Computed values

With DFT-PBEsol, we obtain for CaLa2Cu3 [P4/mmm] a cell volume V (6 atoms) of 136.6 Å³.
Calculations on TaNbMo2 [P4/mmm] with DFT-PBEsol yield a unit cell volume of 65.19 Å³ and a number of formula units Z of 1.